DFT results

According to r2SCAN meta-GGA, MnRu2Sc3 (P4/mmm, tetragonal) has a nearest neighbours (Sc–Ru) of 2.71 Å and a nearest neighbours (Sc–Mn) of 2.96 Å.
At the r2SCAN+U level, CsI6In2Np (R3, rhombohedral) shows an energy above hull of 40 meV/atom and a density of 4.42 g/cm³.